First-principles data

Task: estimate the DFT (PBEsol) result for CaMnC2O6 (R-3).
Answer: cell volume V (hexagonal axes) 331.3 Å³ and number of formula units Z 3

Task: estimate the r2SCAN meta-GGA result for TiWCo3Al3 (R-3m).
Answer: cell volume V (hexagonal axes, 24 atoms) 322.7 Å³

Task: estimate the DFT (PBEsol) result for Ir2CoNi (I-4m2).
Answer: cell volume (8 atoms) 97.24 Å³

Task: estimate the PET-MAD-S 1.6 (machine-learned potential) result for ZrSiO4 (C2/m).
Answer: cell volume V (Z = 4) 292.1 Å³

Task: estimate the r2SCAN meta-GGA result for RhPdIn2 (Fm-3m).
Answer: unit cell volume (Z = 4) 271.0 Å³

Q: What does r2SCAN+U give for Li3CoRh2O6 (C2/m)?
A: The unit cell volume is 214.6 Å³ and the number of atoms in the cell is 24.

Q: What does r2SCAN meta-GGA give for KNaGdTaO5 (P4/nmm)?
A: The unit cell volume (Z = 2) is 263.7 Å³ and the volume per atom is 14.65 Å³.

Task: estimate the r2SCAN+U result for Pb2NiPoO6 (C2/m).
Answer: volume of the conventional unit cell 270.0 Å³ and number of atoms in the cell 20

Task: estimate the DFT (PBEsol) result for TiHf6Zr2 (Amm2).
Answer: unit cell volume (Z = 2) 377.5 Å³

Q: What does GFN1-xTB (tight binding) give for B4P3N (Imm2)?
A: The cell volume (Z = 2) is 224.9 Å³ and the volume per atom is 14.06 Å³.

Q: What does r2SCAN+U+rVV10 give for Co3CrI8 (C2/c)?
A: The unit cell volume is 1525 Å³, the number of atoms in the cell is 48 and the volume per atom is 31.77 Å³.

Q: What does r2SCAN+rVV10 give for Ac2GeI2 (P-3m1)?
A: The cell volume V is 206.8 Å³ and the number of atoms in the cell is 5.

Q: What does PET-OMat-S (machine-learned potential) give for Rh6Cu3Sn2Si (Immm)?
A: The unit cell volume is 341.8 Å³ and the number of formula units Z is 2.

Task: estimate the DFT (PBEsol) result for rock-salt SrTe.
Answer: conventional cell volume (8 atoms) 289.3 Å³

Task: estimate the PET-OMat-S (machine-learned potential) result for Cd2SeTe (R-3m).
Answer: cell volume (hexagonal axes) 315.2 Å³ and number of formula units Z 3

Task: estimate the DFT (PBEsol) result for Cu2In2Sb (C2/m).
Answer: unit cell volume 201.7 Å³ and number of formula units Z 2